Crystal, Symmetry, Method, Remark, Result
full-Heusler Co₂MoGe, -, r2SCAN, doubtful, volume of the conventional unit cell 203.0 Å³; number of formula units Z 4
iron phosphide (FeP₄), C222₁, r2SCAN, -, volume of the conventional unit cell 281.6 Å³; number of atoms in the cell 20